[r2SCAN meta-GGA] orthorhombic Al3Pt4Y2 in Cmce: ε2 at 0.5 eV excluding the intraband (Drude) term = 62, ε2 at 0.75 eV excluding the intraband (Drude) term = 57, ε2 at 1 eV excluding the intraband (Drude) term = 38, ε2 at 1.25 eV excluding the intraband (Drude) term = 28, ε2 at 1.5 eV excluding the intraband (Drude) term = 22, ε2 at 2 eV excluding the intraband (Drude) term = 17
[r²SCAN+rVV10] hexagonal CuNaK4As2 in P63/mmc: sodium electric field gradient (Vzz) = 0.54 ×10²¹ V/m², electric field gradient asymmetry η at the sodium nucleus = 0.00, magnitude of CQ(Na) = 1.36 MHz, highest Na NQR frequency = 0.678 MHz, copper electric field gradient (Vzz) = -8.16 ×10²¹ V/m², electric field gradient asymmetry η at the copper nucleus = 0.00
[r²SCAN with HSE06 band edges] orthorhombic MgTe2O5 in Pbcn, Cl_O defect, site 8d at 0.19 0.21 0.18: ε(−/+) − Ev = 2.03 eV, Ec − ε(−/+) = 1.34 eV
[r2SCAN meta-GGA] orthorhombic Rh5NiSc6 in Immm: Re(ε) at 633 nm = -5.8, imaginary part of the dielectric function at 633 nm = 10
[r²SCAN+rVV10] glassy Si23.6La11.6O64.7 (remark: a learned potential made the glass; this method failed its lab check; its conductivities tend to be low): thermal conductivity at room temperature from Allen-Feldman theory = 0.640 W/m-K, thermal diffusivity at room temperature = 0.330 mm²/s
[r²SCAN+rVV10] tetragonal AuPrSb2 in P4/nmm: number of electrons in occupied 5d states per Pr atom = 2.4, occupied Pr 5d band centre relative to EF = -2.65 eV, number of electrons in occupied 5d states per Au atom = 9.7, occupied Au 5d band centre relative to EF = -4.78 eV, number of electrons in occupied 5s states per Sb atom = 1.6, occupied Sb 5s band centre relative to EF = -9.44 eV
[HSE06 hybrid DFT] monoclinic UScBr6 in C2/m: theoretical band gap = 1.92 eV
[r2SCAN meta-GGA] monoclinic AgS2 in P2/c: average Ag Bader charge = 0.53 e, average S Bader charge = -0.26 e